DFT results

Q: What does DFT-r2SCAN give for PdPt<sub>2</sub>Au [Pmmn]?
A: The volume is 15.7 Å³ per atom.

Task: estimate the TASK result for MgNiO<sub>2</sub> [Pmmm] (-4.5% uniaxial strain parallel to [001]).
Answer: largest spin moment on one atom 1.538 μB

Q: What does r2SCAN with spin–orbit coupling give for conduction-band electrons in strontium bismuth tantalate [Cmc2<sub>1</sub>]?
A: The highest power factor over relaxation time (300 K) is 5.6 ×10¹⁰ W/(m K² s), the highest power factor over relaxation time (600 K) is 17 ×10¹⁰ W/(m K² s) and the highest power factor over relaxation time (900 K) is 27 ×10¹⁰ W/(m K² s).

Task: estimate the PET-OMat-S (machine-learned potential) result for MnMo<sub>4</sub> [R-3m] (remark: not the ground state).
Answer: lowest optical phonon at the zone centre (negative if imaginary) 173.4 cm⁻¹